Computed values

## tetragonal zirconium iridium nickel silicide (ZrIrNiSi$_{2}$) in I-4m2, no. 119, on the lattice of ZrCoNiSi2
HISS results
calculated band gap E$_{g}$: 0.00 eV

## hexagonal strontium platinum oxide (SrPtO$_{3}$) in P6$_{3}$22, no. 182, on the lattice of CaPtO3
r²SCAN+D3(BJ) results
remark: doubtful
CBM effective mass: 1.90 m0

## orthorhombic SrCuScTeSe$_{2}$ in Cmcm, no. 63
r²SCAN+rVV10 shifted to the HSE06 gap results
real part of the refractive index for E ∥ a at 589 nm: 3.21
b-axis refractive index at 589 nm: 3.04
index of refraction for c-polarized light (589 nm): 3.75

## orthorhombic Al$_{2}$PSb in Fdd2, no. 43, I-4 order
RPA@r²SCAN results
ΔE vs. I-42d order: 0.024 meV per atom

## baylissite (K$_{2}$Mg(CO$_{3}$)$_{2}$·4H$_{2}$O), free holes
r²SCAN+SOC results
remark: The holes are so heavy that they may hop rather than move in bands, which the calculation assumes
S (300 K, doping 1e+18 cm⁻³): 841 uV/K
S (300 K, doping 1e+19 cm⁻³): 643 uV/K
S (300 K, doping 1e+20 cm⁻³): 445 uV/K
S (300 K, doping 1e+21 cm⁻³): 246 uV/K

## (010)-oriented monoclinic Cu$_{2}$SiS$_{3}$ surface in Cc, no. 9, outermost layer S, subsurface CuSiS
r²SCAN results
outward shift δz of outer S atoms with respect to mid-slab: 0.23 angstrom

## monoclinic C$_{5}$H$_{6}$OS in P2$_{1}$/c, no. 14
r²SCAN+rVV10 results
electric field gradient V$_{zz}$ at O: 17.4 ×10²¹ V/m²
quadrupole asymmetry parameter for oxygen: 0.76
magnitude of e²qQ/h at the O site: 10.8 MHz
maximum oxygen nuclear quadrupole resonance (NQR) frequency: 2.97 MHz
electric field gradient V$_{zz}$ at S: 16.9 ×10²¹ V/m²
quadrupole asymmetry parameter for sulfur: 0.66

## monoclinic silver telluride (AgTe$_{5}$) in Cm, no. 8
r²SCAN+rVV10 results
DOS at the Fermi level: 0.38 per eV per atom